First-principles data

- Mg2LuAs2 in P-3m1: PBEsol frequency of the lowest Γ-point optical mode (negative values denote imaginary frequencies) 122.8 cm-1, αV/3 (300 K) 13.28 ppm/K, Gruneisen gamma at room temperature 1.501, CP(T = 300 K) 119.70 J/(mol K), standard entropy at 298.15 K 171.35 J/(mol K)
- Ga₂GeSb in I-42d: r2SCAN+rVV10 energy above the ground-state hull 92 meV per atom, cohesion energy 3.24 eV per atom, total DOS at the Fermi energy 0.48 per eV per atom, γ_band 4.52 mJ/(mol K²), ρ 5.45 g/cm3, heat of formation with spin-orbit effects included -0.014 eV per atom
- NiIr₂ in Immm: r²SCAN energy above the ground-state hull 7 meV per atom, cohesion energy 6.31 eV per atom, total DOS at the Fermi energy 1.02 per eV per atom, γ_band 7.23 mJ/(mol K²), ρ 18.81 g/cm3, heat of formation with spin-orbit effects included -0.019 eV per atom
- Y₃MgRhIr₂Sn₂ in Amm2: r²SCAN energy above the ground-state hull 25 meV per atom, cohesion energy 5.31 eV per atom, total DOS at the Fermi energy 0.49 per eV per atom, γ_band 10.44 mJ/(mol K²), ρ 8.94 g/cm3, heat of formation with spin-orbit effects included -0.826 eV per atom